DFT results

monoclinic BiS2 (bismuth disulfide) [C2/m] by r2SCAN+rVV10 => effective mass of electrons in the layer plane 0.27 m0, density of states effective mass for electrons 0.74 m0, effective density of states at the conduction band edge at room temperature 1.6e+19 cm⁻³, gap to the next-higher conduction band 1.29 eV, hole mass 0.94 m0, in-plane m_h* 0.69 m0
monoclinic Bi2AlS4Cl [C2/m] by r2SCAN+rVV10 => effective mass of electrons in the layer plane 0.37 m0, density of states effective mass for electrons 0.64 m0, effective density of states at the conduction band edge at room temperature 1.3e+19 cm⁻³, gap to the next-higher conduction band 0.63 eV, hole mass 0.73 m0, in-plane m_h* 0.51 m0
orthorhombic GaOCl (gallium oxychloride) [Pmmn] by r2SCAN+rVV10 => effective mass of electrons in the layer plane 0.35 m0, density of states effective mass for electrons 0.37 m0, effective density of states at the conduction band edge at room temperature 5.6e+18 cm⁻³, gap to the next-higher conduction band 1.40 eV, hole mass 1.9 m0, in-plane m_h* 1.4 m0
triclinic NiTa2F12 [P-1] by r2SCAN+U+rVV10 => effective mass of electrons in the layer plane 20 m0, density of states effective mass for electrons 12 m0, effective density of states at the conduction band edge at room temperature 1e+21 cm⁻³, energy separation to the next conduction band of the same spin 0.02 eV, energy of the opposite-spin conduction band minimum above the CBM 0.44 eV, hole mass 18 m0